Computed values

compound; symmetry; theory; result
PdCuLa2O6; P21/c, no. 14; r2SCAN+U; "unsigned quadrupole coupling constant (QCC) of Cu 105 MHz; highest zero-field quadrupole resonance frequency of the Cu nuclei 52.7 MHz"
CuPt2La2; Immm, no. 71; r²SCAN; "wavelength of the reflectance dip 480 nm; reflectance R(λ_dip) 43 %"